First-principles data

hafnium zirconium selenide (Hf3ZrSe6) (space group R-3) by GGA-PBEsol -> unit cell volume (hexagonal axes) 668.7 Å³, number of formula units Z 3
intermetallic Mg2Pt3Zn3 (space group Amm2) by r2SCAN meta-GGA -> unit cell volume 245.3 Å³, number of atoms in the cell 16
Ge4Mo3N9 (space group Pm) by r2SCAN meta-GGA -> unit cell volume 363.8 Å³, number of atoms in the cell 32
Lu2O3 (lutetium(III) oxide) (space group R-3) by r2SCAN meta-GGA -> unit cell volume (hexagonal axes) 837.0 Å³, number of formula units Z 12
HgGaSbTe (space group Pmm2) by r²SCAN+rVV10 -> unit cell volume 126.9 Å³, number of atoms in the cell 4
FeB-type hafnium monoboride (space group Pnma) by GGA-PBEsol -> unit cell volume (Z = 4) 101.4 Å³, volume per atom 12.68 Å³
zirconium niobium aluminum carbide (Zr2Nb4Al4C9) (space group R-3m) by r2SCAN meta-GGA -> unit cell volume (hexagonal axes, 57 atoms) 661.8 Å³
lead zinc selenide (PbZnSe2) (space group I-42d) by r2SCAN meta-GGA (remark: doubtful: it relaxed to a cell whose proportions differ from the given one's by over 8%) -> unit cell volume 436.3 Å³, number of formula units Z 4
barium thulium tantalum oxide (Ba2TmTaO6) (space group I4/m) by r2SCAN meta-GGA -> unit cell volume 296.0 Å³, number of formula units Z 2
B2 TiOs by r2SCAN meta-GGA -> unit cell volume 29.24 Å³, number of formula units Z 1, volume per atom 14.62 Å³
intermetallic TiNi3 (space group Fmmm) by EAM (force field) -> unit cell volume (Z = 4) 195.1 Å³
terbium niobium oxide (Tb4Nb2O11) (space group Cm) by GGA-PBE -> unit cell volume (Z = 2) 446.1 Å³
LiNi2IO6 (space group R3) by r2SCAN meta-GGA -> unit cell volume (hexagonal axes, 30 atoms) 312.7 Å³, volume per atom 10.42 Å³
intermetallic YCoNi4 (space group F-43m) by r2SCAN meta-GGA -> unit cell volume (Z = 4) 317.0 Å³
intermetallic Ti2CoCu (space group P4/mmm) by GGA-PBEsol -> unit cell volume (4 atoms) 53.22 Å³
MgFeC2O6 (space group R-3) by r2SCAN meta-GGA -> unit cell volume (hexagonal axes) 282.3 Å³, number of atoms in the cell 30
SrGa2 (strontium digallide) (space group P6/mmm) by r2SCAN meta-GGA -> unit cell volume (3 atoms) 77.01 Å³, volume per atom 25.67 Å³
Hf3VCN3 (space group Amm2) by PET-OMat-S (machine-learned potential) -> unit cell volume 179.8 Å³, number of formula units Z 2
potassium scandium telluride (KScTe2) (space group R-3m) by MS1 -> unit cell volume (hexagonal axes) 400.2 Å³, number of atoms in the cell 12, volume per atom 33.35 Å³
MoC (molybdenum monocarbide) (space group F-43m) by r²SCAN+SOC -> unit cell volume 102.0 Å³, number of formula units Z 4, volume per atom 12.76 Å³
intermetallic W6PtAl (space group P-4m2) by EAM (force field) -> unit cell volume (16 atoms) 267.3 Å³
lithium neptunium oxide (Li3NpO4) (space group Fmmm) by GGA-PBEsol -> unit cell volume (64 atoms) 659.8 Å³
intermetallic Cr3Cu (space group Pm-3n) by SevenNet-0 (machine-learned potential) -> unit cell volume 91.75 Å³, number of atoms in the cell 8
NiAgCu3 (space group Cm) by r2SCAN meta-GGA -> unit cell volume (10 atoms) 125.1 Å³